Calculated properties

## rhombohedral F6HfMn (R-3)
AM05 results
lowest zone-centre optic mode frequency (negative when imaginary): -33.45 cm⁻¹

## cubic CuMgTiZn (F-43m), +2% biaxial strain parallel to (110)
DFT-r2SCAN results
lowest zone-centre optic mode frequency (negative when imaginary): 107.2 cm⁻¹

## orthorhombic GeNiPdSi (Pmn21)
PET-OMat-S (machine-learned potential) results
lowest zone-centre optic mode frequency (negative when imaginary): 93.12 cm⁻¹

## tetragonal GeIr6Si (I-42m)
DFT-PBEsol results
lowest zone-centre optic mode frequency (negative when imaginary): 67.03 cm⁻¹

## rhombohedral BeCd2Te4Zn (R3m)
PET-OMAD-S (machine-learned potential) results
lowest zone-centre optic mode frequency (negative when imaginary): 28.83 cm⁻¹

## trigonal Cd3Mg3S5Se (P3m1)
DFT-PBEsol results
lowest zone-centre optic mode frequency (negative when imaginary): 29.30 cm⁻¹
average ε_∞: 5.196
average κ_L at room temperature: 8.629 W m-1 K-1
κ_L (⊥ c, 300 K): 10.70 W m-1 K-1
Tr(κ_L)/3 at room temperature with zero isotopic mass variance: 8.960 W m-1 K-1
n_avg (long-wavelength limit, mean over directions): 2.279

## tetragonal GeO4Ti (I-4m2), -2% biaxial strain parallel to (001)
DFT-PBEsol results
lowest zone-centre optic mode frequency (negative when imaginary): 192.1 cm⁻¹
average κ_L at room temperature: 17.22 W m-1 K-1
κ_L (⊥ c, 300 K): 20.16 W m-1 K-1
κ_L along the c axis at room temperature: 11.34 W m-1 K-1
Tr(κ_L)/3 at room temperature with zero isotopic mass variance: 17.46 W m-1 K-1

## monoclinic Br4NbOTl (C2), external pressure of 3 GPa
rVV10 results
lowest zone-centre optic mode frequency (negative when imaginary): 35.46 cm⁻¹

## orthorhombic BCo (Pnma), +1.6% equibiaxial strain in (001), other strain components zero
HISS results
lowest zone-centre optic mode frequency (negative when imaginary): 172.4 cm⁻¹

## Ir2PdGa3 (P4/mmm), +1.5% shear strain between [100] and [001]
DFT-PBEsol results
lowest zone-centre optic mode frequency (negative when imaginary): 53.56 cm⁻¹

## tetragonal RuW4 (I4/m)
PET-OMAD-S (machine-learned potential) results
lowest zone-centre optic mode frequency (negative when imaginary): 124.0 cm⁻¹

## NbMn4Cd (F-43m)
DFT-HSE06 results
lowest zone-centre optic mode frequency (negative when imaginary): -56.98 cm⁻¹

## rhombohedral CdMgO2 (R3m), external pressure of 4 GPa
AM05 results
lowest zone-centre optic mode frequency (negative when imaginary): 77.67 cm⁻¹

## tetragonal Hf3O8Sn (I-42m), +3.6% equibiaxial strain in (001), other strain components zero
DFT-PBEsol results
lowest zone-centre optic mode frequency (negative when imaginary): 24.72 cm⁻¹
average ε_∞: 5.264
n_avg (long-wavelength limit, mean over directions): 2.294
optical birefringence (extraordinary minus ordinary): -0.149

## orthorhombic Al3As4In (Pmm2)
DFT-HSE06 results
lowest zone-centre optic mode frequency (negative when imaginary): 65.43 cm⁻¹

## hexagonal CoO2Rb (P63/mmc)
DFT-r2SCAN results
lowest zone-centre optic mode frequency (negative when imaginary): 75.72 cm⁻¹